DFT results

zirconium monogermanide (ZrGe) (space group Pnma, orthorhombic) by r2SCAN -> conventional cell volume 150.3 Å³, number of formula units Z 4
FeIn<sub>2</sub>Si (iron indium silicide) (space group Cmcm, orthorhombic) by r2SCAN -> conventional cell volume 331.2 Å³, number of atoms in the cell 16